ordered CuBr1.5Cl0.5 (Pm, no. 6)
functional: rVV10
lowest optical phonon at the zone centre (negative if imaginary): 40.67 cm⁻¹

Mg14NiFeO16 (Pmmm, no. 47)
functional: HSE
calculated band gap: 3.70 eV

sulvanite-type copper vanadium telluride (P-43m, no. 215), CB electrons
functional: r²SCAN + SOC
remark: The undoped crystal's own electrons and holes change the coefficient by 10 μV/K or more up to 10¹⁹ per cm³ at 600 K and up to 10²⁰ at 900 K, and the second set's often at heavier doping and lower temperature too. Those values, of which some even have their sign reversed, hang on the gap, and on giving electrons and holes the same relaxation time. r2SCAN usually makes a gap too narrow. HSE06 gives these bands a gap of 1.00 eV
Seebeck coefficient at 300 K (doping 1e+18 per cm³): -734 μV/K
Seebeck coefficient at 300 K (doping 1e+19 per cm³): -536 μV/K
Seebeck coefficient at 300 K (doping 1e+20 per cm³): -340 μV/K
Seebeck coefficient at 300 K (doping 1e+21 per cm³): -157 μV/K

Zn2Ga (I4/mmm, no. 139)
functional: r²SCAN
mean Bader basin volume (Zn): 15.3 Å³
mean Bader basin volume (Ga): 17.4 Å³

perovskite lanthanum rhodium oxide, Cl_O center, Wyckoff position 8d at (0.2, 0.55, 0.7), chemical potential limit that minimizes the defect formation energy
functional: r²SCAN with HSE06 band edges
formation energy with Fermi level at valence band top (charge +1): 1.50 eV
formation energy with Fermi level at valence band top (charge 0): 3.14 eV

Ca5Ga2Sb (I4/mcm)
functional: r²SCAN
elastic constant (C11): 69.0 GPa
elastic constant (C12): 20.9 GPa
elastic constant (C13): 24.2 GPa
elastic constant (C33): 45.4 GPa
elastic constant (C44): 28.1 GPa
elastic constant (C66): 33.1 GPa

lithium aluminum diselenide (I-42d, no. 122)
functional: HSE
formation energy: -1.24 eV/atom

Y2Zn2Cu (C2/m, no. 12), constrained to the La2Zn2Cu lattice
functional: HISS
density of states within about 0.2 eV of the Fermi level: 0.537 states/eV per atom

TlSb2O6 (P-31m, no. 162)
functional: DFT-LDA
net magnetic moment: 0.00 μB/atom

Sr2CaNSb (Imma, no. 74)
functional: SevenNet-0+D3(BJ) (machine-learned potential)
highest zone-centre vibration of the computed cell: 352.8 cm⁻¹

TiNbSe4 (C2/m, no. 12)
functional: r²SCAN+rVV10
nearest neighbours (Ti–Se): 2.56 Å
nearest neighbours (Nb–Se): 2.59 Å

Ca5Ag2Zn (I4/mcm, no. 140)
functional: r²SCAN
field gradient Vzz (Ag): -4.50 ×10²¹ V/m²
field gradient's asymmetry (Ag): 0.01
field gradient Vzz (Zn): -0.40 ×10²¹ V/m²
field gradient's asymmetry (Zn): 0.00
quadrupole coupling size (Zn): 1.19 MHz
highest NQR line (Zn): 0.356 MHz